## CuHg2BSe4 (No. 82), at 300 kelvin
r2SCAN results
κph: 0.68 W/m·K
isotopically pure lattice thermal conductivity: 0.70 W/m·K
lattice thermal conductivity at a grain size of 100 nm: 0.51 W/m·K
lattice component of thermal diffusivity: 0.40 mm²/s
CV/V: 1.70 MJ/(m³ K)
heat-capacity-weighted mean anharmonic linewidth relative to frequency (%): 4.4

## mercury(II) molybdate (No. 15), at 300 kelvin
r2SCAN results
κph: 3.0 W/m·K
isotopically pure lattice thermal conductivity: 3.0 W/m·K
lattice thermal conductivity at a grain size of 100 nm: 2.2 W/m·K
lattice component of thermal diffusivity: 1.3 mm²/s
CV/V: 2.30 MJ/(m³ K)
heat-capacity-weighted mean anharmonic linewidth relative to frequency (%): 2.3

## Gd2OSe2 (No. 62), at 300 kelvin
r2SCAN results
a-axis lattice thermal conductivity: 1.3 W/m·K
κL along b: 4.9 W/m·K
κL along c: 2.4 W/m·K

## Cu3NbTe2S2 (No. 35), at 600 kelvin
r2SCAN results
κph: 2.4 W/m·K
isotopically pure lattice thermal conductivity: 2.4 W/m·K
lattice thermal conductivity at a grain size of 100 nm: 1.7 W/m·K
lattice component of thermal diffusivity: 1.4 mm²/s
CV/V: 1.73 MJ/(m³ K)
heat-capacity-weighted mean anharmonic linewidth relative to frequency (%): 4.9

## CoSnTeO6 (P-31c), at 300 K
r2SCAN+U results
a-axis lattice thermal conductivity: 9.1 W/m·K
κL along b: 9.1 W/m·K
κL along c: 6.4 W/m·K

## sodium orthosilicate (No. 2), at 300 kelvin
r2SCAN results
κph: 2.9 W/m·K
isotopically pure lattice thermal conductivity: 2.9 W/m·K
lattice thermal conductivity at a grain size of 100 nm: 2.5 W/m·K
lattice component of thermal diffusivity: 1.1 mm²/s
CV/V: 2.54 MJ/(m³ K)
heat-capacity-weighted mean anharmonic linewidth relative to frequency (%): 3.2

## platinum diselenide (No. 166), at 300 kelvin
r2SCAN+rVV10 results
κph: 59 W/m·K
isotopically pure lattice thermal conductivity: 63 W/m·K
lattice thermal conductivity at a grain size of 100 nm: 20 W/m·K
lattice component of thermal diffusivity: 34 mm²/s
CV/V: 1.73 MJ/(m³ K)
heat-capacity-weighted mean anharmonic linewidth relative to frequency (%): 0.24
expt.: PtSe2 (P-3m1): thermal conductivity = 38.9 W/(m K) (in the basal plane, 42 nm thick flake, from Eg mode, optothermal Raman)

## CaMgGe2O6 (C2/c), at 300 K
r2SCAN results
a-axis lattice thermal conductivity: 3.6 W/m·K
κL along b: 3.0 W/m·K
κL along c: 5.0 W/m·K

## AgCuIn2Se4 (No. 121), at 300 kelvin
r2SCAN+rVV10 results
κph: 1.9 W/m·K
isotopically pure lattice thermal conductivity: 1.9 W/m·K
lattice thermal conductivity at a grain size of 100 nm: 1.2 W/m·K
lattice component of thermal diffusivity: 1.2 mm²/s
CV/V: 1.54 MJ/(m³ K)
heat-capacity-weighted mean anharmonic linewidth relative to frequency (%): 3.5

## Ti8C5 (No. 166), at 600 kelvin
r2SCAN results
remark: metallic, and in good metals electrons carry most of the heat; by r2SCAN, their part is 17 W/(m K) at 300 K; the lattice part leaves out scattering by electrons, so may be too high
κph: 19 W/m·K
isotopically pure lattice thermal conductivity: 20 W/m·K
lattice thermal conductivity at a grain size of 100 nm: 11 W/m·K
lattice component of thermal diffusivity: 6.2 mm²/s
CV/V: 3.07 MJ/(m³ K)
heat-capacity-weighted mean anharmonic linewidth relative to frequency (%): 1.1

## AgTaWO6 (R3), at 600 K
r2SCAN results
a-axis lattice thermal conductivity: 2.7 W/m·K
κL along b: 2.7 W/m·K
κL along c: 2.7 W/m·K

## GaCrF6 (No. 148), at 600 kelvin
r2SCAN+U results
κph: 6.3 W/m·K
isotopically pure lattice thermal conductivity: 6.3 W/m·K
lattice thermal conductivity at a grain size of 100 nm: 5.2 W/m·K
lattice component of thermal diffusivity: 1.9 mm²/s
CV/V: 3.35 MJ/(m³ K)
heat-capacity-weighted mean anharmonic linewidth relative to frequency (%): 3.8

## BiMgIrO6 (No. 163), at 300 kelvin
r2SCAN results
a-axis lattice thermal conductivity: 6.3 W/m·K
κL along b: 6.3 W/m·K
κL along c: 2.6 W/m·K

## BaSr2Y6O12 (P-6), at 300 K
r2SCAN results
κph: 3.0 W/m·K
isotopically pure lattice thermal conductivity: 3.0 W/m·K
lattice thermal conductivity at a grain size of 100 nm: 2.4 W/m·K
lattice component of thermal diffusivity: 1.3 mm²/s
CV/V: 2.32 MJ/(m³ K)
heat-capacity-weighted mean anharmonic linewidth relative to frequency (%): 3.5

## monoclinic potassium tetrafluoroargentate(II), at 300 kelvin
r2SCAN results
κph: 1.3 W/m·K
isotopically pure lattice thermal conductivity: 1.3 W/m·K
lattice thermal conductivity at a grain size of 100 nm: 1.1 W/m·K
lattice component of thermal diffusivity: 0.59 mm²/s
CV/V: 2.19 MJ/(m³ K)
heat-capacity-weighted mean anharmonic linewidth relative to frequency (%): 6.4

## karrooite (MgTi2O5) (Cmcm), at 300 K
r2SCAN results
κph: 9.8 W/m·K
isotopically pure lattice thermal conductivity: 9.9 W/m·K
lattice thermal conductivity at a grain size of 100 nm: 5.8 W/m·K
lattice component of thermal diffusivity: 3.7 mm²/s
CV/V: 2.67 MJ/(m³ K)
heat-capacity-weighted mean anharmonic linewidth relative to frequency (%): 2.9

## rhombohedral cadmium metastannate, at 600 kelvin
r2SCAN results
a-axis lattice thermal conductivity: 4.4 W/m·K
κL along b: 4.4 W/m·K
κL along c: 3.0 W/m·K

## InSbSe (Pm), at 300 K
r2SCAN+rVV10 results
a-axis lattice thermal conductivity: 2.0 W/m·K
κL along b: 7.0 W/m·K
κL along c: 0.98 W/m·K

## NiCr2S4 (No. 12), at 300 kelvin
r2SCAN results
a-axis lattice thermal conductivity: 4.6 W/m·K
κL along b: 7.9 W/m·K
κL along c: 6.1 W/m·K

## fergusonite praseodymium niobate, at 300 kelvin
r2SCAN results
κph: 3.6 W/m·K
isotopically pure lattice thermal conductivity: 3.6 W/m·K
lattice thermal conductivity at a grain size of 100 nm: 3.0 W/m·K
lattice component of thermal diffusivity: 1.6 mm²/s
CV/V: 2.33 MJ/(m³ K)
heat-capacity-weighted mean anharmonic linewidth relative to frequency (%): 2.8

## La2ScCrS6 (No. 14), at 600 kelvin
r2SCAN results
a-axis lattice thermal conductivity: 1.3 W/m·K
κL along b: 1.6 W/m·K
κL along c: 1.6 W/m·K

## Co5B16 (No. 51), at 600 kelvin
r2SCAN results
remark: metallic, and in good metals electrons carry most of the heat; the lattice part leaves out scattering by electrons, so may be too high
a-axis lattice thermal conductivity: 5.0 W/m·K
κL along b: 9.2 W/m·K
κL along c: 6.6 W/m·K

## Ca2CdP2 (No. 36), at 600 kelvin
r2SCAN results
κph: 1.4 W/m·K
isotopically pure lattice thermal conductivity: 1.4 W/m·K
lattice thermal conductivity at a grain size of 100 nm: 1.1 W/m·K
lattice component of thermal diffusivity: 0.81 mm²/s
CV/V: 1.71 MJ/(m³ K)
heat-capacity-weighted mean anharmonic linewidth relative to frequency (%): 4.6

## Rb2Se3 (No. 36), at 300 kelvin
r2SCAN+rVV10 results
κph: 0.70 W/m·K
isotopically pure lattice thermal conductivity: 0.70 W/m·K
lattice thermal conductivity at a grain size of 100 nm: 0.59 W/m·K
lattice component of thermal diffusivity: 0.57 mm²/s
CV/V: 1.22 MJ/(m³ K)
heat-capacity-weighted mean anharmonic linewidth relative to frequency (%): 3.7

## InSiP3 (No. 62), at 300 kelvin
r2SCAN results
a-axis lattice thermal conductivity: 4.1 W/m·K
κL along b: 4.9 W/m·K
κL along c: 2.6 W/m·K

## MgZnV4O10 (No. 38), at 300 kelvin
r2SCAN+U results
a-axis lattice thermal conductivity: 3.5 W/m·K
κL along b: 5.5 W/m·K
κL along c: 3.1 W/m·K

## α-samarium metaborate, at 600 kelvin
r2SCAN results
a-axis lattice thermal conductivity: 4.1 W/m·K
κL along b: 1.7 W/m·K
κL along c: 1.8 W/m·K

## Gd3SbO3 (C2/m), at 300 K
r2SCAN results
κph: 2.6 W/m·K
isotopically pure lattice thermal conductivity: 2.6 W/m·K
lattice thermal conductivity at a grain size of 100 nm: 1.9 W/m·K
lattice component of thermal diffusivity: 1.4 mm²/s
CV/V: 1.90 MJ/(m³ K)
heat-capacity-weighted mean anharmonic linewidth relative to frequency (%): 3.1

## BaSeS2 (P-421m), at 600 K
r2SCAN+rVV10 results
κph: 1.1 W/m·K
isotopically pure lattice thermal conductivity: 1.1 W/m·K
lattice thermal conductivity at a grain size of 100 nm: 0.84 W/m·K
lattice component of thermal diffusivity: 0.67 mm²/s
CV/V: 1.60 MJ/(m³ K)
heat-capacity-weighted mean anharmonic linewidth relative to frequency (%): 6.1

## YNb3S6 (No. 193), at 300 kelvin
r2SCAN results
a-axis lattice thermal conductivity: 15 W/m·K
κL along b: 15 W/m·K
κL along c: 6.3 W/m·K

## ZnSiSb2 (No. 122), at 300 kelvin
r2SCAN+rVV10 results
κph: 21 W/m·K
isotopically pure lattice thermal conductivity: 22 W/m·K
lattice thermal conductivity at a grain size of 100 nm: 6.8 W/m·K
lattice component of thermal diffusivity: 15 mm²/s
CV/V: 1.41 MJ/(m³ K)
heat-capacity-weighted mean anharmonic linewidth relative to frequency (%): 0.55

## Sm2Ta2O7Cl2 (No. 12), at 600 kelvin
r2SCAN results
a-axis lattice thermal conductivity: 2.2 W/m·K
κL along b: 4.8 W/m·K
κL along c: 2.3 W/m·K